{"formula": "Rb₂Li₂PbO₄ (rubidium lithium lead oxide)", "sg": "C2/m", "xc": "DFT-r2SCAN", "convex hull distance ΔE_hull [meV/atom]": 0.0, "cohesion energy [eV atom⁻¹]": 3.67, "density [g/cm3]": 5.83, "E_form (SOC) [eV atom⁻¹]": -1.547}